Simulation summary

## Hf4N3 (space group R3m)
PBEsol results
remark: the magnetic order is undecided
magnetic moment per formula unit: 0.61 μB

## ZnCuLa2O6 (space group R-3)
r²SCAN results
total magnetic moment: 1.0 μB/formula unit

## Bi5SnPt3 (space group P2/m)
r²SCAN results
magnetic moment: 0.00 μB per formula unit

## belovite-type NaSr3GdP3O12F
r²SCAN results
magnetic moment: 7.00 μB per formula unit

## NaSnP (space group P63mc)
r²SCAN+rVV10 results
total moment μ_tot: 0.00 μB per formula unit

## ReCr2Si6 (space group I4/mmm)
r²SCAN results
magnetic moment per formula unit: 0.00 μB

## U6Si5 (space group C2/m)
r²SCAN results
total spin moment: 0.00 μB/formula unit

## CoK2Br6 (space group R-3m)
r²SCAN+U+rVV10 results
total moment μ_tot: 1.03 μB per formula unit

## Ni2TeS2 (space group P-6m2)
r²SCAN+rVV10 results
net magnetic moment: 0.00 μB/formula unit

## weberite-type TaY3O7 (space group C2221)
r²SCAN+rVV10 results
total spin moment: 0.00 μB per formula unit

## IrZnTeO6 (space group P-31c)
r²SCAN results
magnetic moment: 0.00 μB per formula unit

## Ru3Si (space group Fm-3m)
LAK results
magnetic moment per formula unit: 3.83 μB